Ru5Pt3 in Pmm2 was studied in PET-OMAD-S (machine-learned potential), where its cell volume equals 111.4 Å³, its number of atoms in the cell equals 8 and its volume per atom equals 13.93 Å³.
Cs3BrI2 in P4/mmm was studied in DFT (PBEsol), where its cell volume (Z = 1) equals 260.1 Å³ and its volume per atom equals 43.34 Å³.
Within r2SCAN meta-GGA, vanadium gold carbide (V2AuC) in R-3m is found to have a cell volume (hexagonal axes, 12 atoms) of 148.9 Å³ and a volume per atom of 12.41 Å³.
Within r2SCAN meta-GGA, RbPbBi intermetallic in P6_3mc is found to have a cell volume (Z = 2) of 256.8 Å³ and a volume per atom of 42.80 Å³.
silver thallium aluminum selenide (AgTl4AlSe8) in P-42m was studied in DFT (PBEsol), where its cell volume equals 395.0 Å³ and its number of formula units Z equals 1.
NaAlTe2 in I-42d was studied in HSE06 hybrid DFT, where its cell volume (Z = 4) equals 544.8 Å³ and its volume per atom equals 34.05 Å³.
B1 CdO was studied in PBE+D3(BJ), where its cell volume equals 106.7 Å³ and its number of atoms in the cell equals 8.
K5H4Br in R-3m was studied in TPSS, where its cell volume (hexagonal axes) equals 781.6 Å³ and its number of atoms in the cell equals 30.
silver bismuth telluride (AgBiTe2) in R3m was studied in PBE0 (remark: doubtful: it relaxed to a cell whose proportions differ from the given one's by over 8%), where its cell volume (hexagonal axes, Z = 3) equals 452.0 Å³.
Within r2SCAN meta-GGA, chromium iron silicide (CrFeSi) in Cmmm is found to have a cell volume (12 atoms) of 132.2 Å³ and a volume per atom of 11.02 Å³.
Within DFT (PBEsol), SrMgIn2 intermetallic in Fm-3m is found to have a cell volume of 426.9 Å³ and a number of formula units Z of 4.
La2Rh3Ag intermetallic in R-3m was studied in DFT (PBEsol), where its cell volume (hexagonal axes, Z = 3) equals 339.1 Å³ and its volume per atom equals 18.84 Å³.